First-principles data

| compound | space group | theory | remark | result |
|---|---|---|---|---|
| CoCrZrO5 | P21/c | r²SCAN+U | - | unit cell volume (64 atoms) 650.2 Å³ |
| GaHf$_2$V$_3$ | P6$_3$/mmc | r²SCAN | - | unit-cell volume (12 atoms) 200.9 Å³ |
| Cd3SeTe2 | P63mc | Stillinger-Weber (force field) | - | unit-cell volume (12 atoms) 381.6 Å³; volume per atom 31.80 Å³ |
| NbIBr3 | C2/m | r²SCAN | - | volume of the conventional unit cell 1332 Å³; number of atoms in the cell 40; volume per atom 33.29 Å³ |
| K2ZnBi2 | Ibam | r²SCAN+rVV10 | - | unit cell volume 823.6 Å³; number of formula units Z 4; volume per atom 41.18 Å³ |
| Ca3Ni4Ge4 | Immm | r²SCAN | - | cell volume (Z = 2) 397.1 Å³ |
| Hg$_4$S$_3$Se | Pmn2$_1$ | HSE06 | - | cell volume V 428.7 Å³; number of formula units Z 2 |
| HInSe | P$\bar{1}$ | HSE06+D3 | - | volume of the unit cell 151.4 Å³; number of atoms in the cell 6 |
| ReSiTa | Ima2 | r²SCAN | - | unit cell volume (Z = 12) 535.7 Å³ |
| O$_5$SiSrV | C2/c | r²SCAN+U | - | volume of the conventional unit cell (Z = 4) 380.5 Å³ |
| Cr$_3$MoTi$_2$ | R$\bar{3}$m | HSEsol | - | conventional cell volume (hexagonal axes, Z = 3) 244.2 Å³ |
| BrLa$_2$O$_4$Y | P4/mmm | r²SCAN | - | conventional cell volume (8 atoms) 151.0 Å³ |
| CuOSY | P4/nmm | HSE06 | - | cell volume V (Z = 2) 121.9 Å³ |
| AlHfO$_6$Sr$_2$ | Fm$\bar{3}$m | HSE12+SOC | - | unit cell volume (Z = 4) 490.4 Å³ |
| Ta2CSeS | P2/m | HSE06+D3(BJ) | - | cell volume 156.2 Å³; number of atoms in the cell 10 |
| Ga$_2$In$_2$S$_2$SeTe | Pm | LDA | - | unit-cell volume 187.0 Å³; number of formula units Z 1; volume per atom 23.37 Å³ |
| S$_5$Se$_3$Ti$_4$ | P3m1 | PBE+D3(BJ) | - | unit cell volume 231.3 Å³; number of formula units Z 1; volume per atom 19.27 Å³ |
| gray Se | - | rev-vdW-DF2 | doubtful: it relaxed to a cell whose proportions differ from the given one's by over 8% | volume of the conventional unit cell 75.64 Å³; number of atoms in the cell 3 |
| Mn5FeCo6 | Cmmm | r²SCAN | - | cell volume (24 atoms) 275.0 Å³; volume per atom 11.46 Å³ |
| NbS$_3$V | P6$_3$22 | r²SCAN+rVV10 | - | unit-cell volume (Z = 4) 339.2 Å³ |
| In2PAs | P-4m2 | PET-OMAD-S (machine-learned potential) | - | conventional cell volume 107.1 Å³; number of formula units Z 1 |
| Sr2OTe | Cmcm | r²SCAN | - | conventional cell volume 456.3 Å³; number of atoms in the cell 16; volume per atom 28.52 Å³ |
| Ca$_6$MgSr$_3$ | P2$_1$/m | r²SCAN | - | unit cell volume 892.8 Å³; number of formula units Z 2; volume per atom 44.64 Å³ |
| 1T-CNb$_2$S$_2$ | - | r²SCAN+D4 | - | unit cell volume (Z = 1) 81.00 Å³ |
| MoRe$_3$ | Pmm2 | PBE | - | volume of the conventional unit cell (4 atoms) 60.82 Å³ |
| Ga$_3$In$_2$P$_3$Te$_3$ | Pmm2 | MACE-MPA-0 (machine-learned potential) | - | unit cell volume 302.2 Å³; number of formula units Z 1 |
| Ba2HfTiO6 | Fm-3m | r²SCAN | - | unit cell volume 544.0 Å³; number of atoms in the cell 40; volume per atom 13.60 Å³ |
| Hf$_2$S$_5$Se$_3$Ta$_2$ | P3m1 | r²SCAN+D3(BJ) | - | unit-cell volume 261.1 Å³; number of atoms in the cell 12; volume per atom 21.76 Å³ |
| AsK$_2$Li$_4$Sb | Pmm2 | PET-MAD-S 1.6 (machine-learned potential) | - | volume of the conventional unit cell 200.7 Å³; number of formula units Z 1; volume per atom 25.09 Å³ |
| TiAl5 | C2/m | r²SCAN | - | volume of the unit cell 191.8 Å³; number of atoms in the cell 12; volume per atom 15.98 Å³ |
| AlMo6 | C2/m | EAM (force field) | - | cell volume V 223.5 Å³; number of formula units Z 2 |
| AlAs$_3$In$_5$NPSb | P1 | r²SCAN | - | unit cell volume 305.2 Å³; number of formula units Z 1; volume per atom 25.43 Å³ |